- GeAs$_2$Se$_4$ in R$\bar{3}$m, electrons: HSE06 + spin-orbit coupling Seebeck coefficient (1e+18 cm⁻³ doping, 600 K) -518 uV/K, Seebeck coefficient (1e+19 cm⁻³ doping, 600 K) -330 uV/K, Seebeck coefficient (1e+20 cm⁻³ doping, 600 K) -172 uV/K, Seebeck coefficient (1e+21 cm⁻³ doping, 600 K) -100 uV/K
- Mg14ZnAl in P-6m2: r2SCAN formation enthalpy 0.01 eV/atom
- InGa$_6$As$_6$Sb in R3m, at 2 GPa: LAK theoretical minimum direct energy gap 0.446 eV
- Immm Rb2PtS2(011) on Pmn21 Cu3AsS4(010): r2SCAN+rVV10 with HSE06 band edges band offset VBM(Rb$_2$PtS$_2$) − VBM(Cu$_3$AsS$_4$) 0.275 eV, band offset CBM(Rb$_2$PtS$_2$) − CBM(Cu$_3$AsS$_4$) 1.72 eV
- CaNi$_3$ZnAl in P2/m, -1.5% uniaxial strain along [100]: PBEsol lowest zone-centre optic mode frequency (negative when imaginary) 117.5 cm-1
- Sr$_2$ZnBi$_2$ in Cmc2$_1$: r2SCAN+rVV10 principal EFG component V$_{zz}$ at the Zn site -1.59 ×10²¹ V/m², EFG asymmetry parameter η at the Zn site 0.96, magnitude of the Zn quadrupole coupling constant 4.70 MHz, max. NQR freq. (Zn) 1.25 MHz
- Bi$_{15}$Mg$_{32}$NbO$_{72}$ in P3: HSE06 theoretical electronic band gap 2.92 eV
- Sc$_3$AsTe$_3$ in I4$_1$32: r2SCAN+rVV10 crystallographic density D$_x$ 5.30 g/cm^3, energy above the lowest-energy combination of other phases 20 meV/atom, cohesion energy 4.77 eV/atom, density of states at the Fermi level 0.07 per eV per atom
- Cu$_2$ZnSiTe$_2$Se$_2$ in C2: r2SCAN stiffness coefficient c$_{46}$ 1.1 GPa
- MnInAlSe$_4$ in I$\bar{4}$, at 300 K: r2SCAN+rVV10 κ$_L$,a 4.4 W m-1 K-1, κ$_{lat}$ (b axis) 4.4 W m-1 K-1, lattice thermal conductivity along the c axis 6.5 W m-1 K-1
- Mn$_2$Nb$_2$O$_7$ in C2/m: r2SCAN+U m$_n$* at 17° to the bc-plane normal 1.9 m0, electron effective mass in a direction tilted 17 degrees from the c axis 2.8 m0, electron effective mass along b 8.0 m0
- In$_2$ZrF$_6$ in P$\bar{3}$m1, -1.2% biaxial strain in the (0001) plane: rVV10 lowest zone-centre optic mode frequency (negative when imaginary) 34.33 cm-1